Computed values

[r²SCAN] Li3Ca2USe6 (C2/m): vibrational contribution to the free energy at 50 K = 27 meV per atom, vibrational contribution to the free energy at 100 K = 23 meV per atom, vibrational contribution to the free energy at 200 K = 2 meV per atom, vibrational contribution to the free energy at 298 K = -30 meV per atom, vibrational contribution to the free energy at 600 K = -172 meV per atom, vibrational contribution to the free energy at 1000 K = -420 meV per atom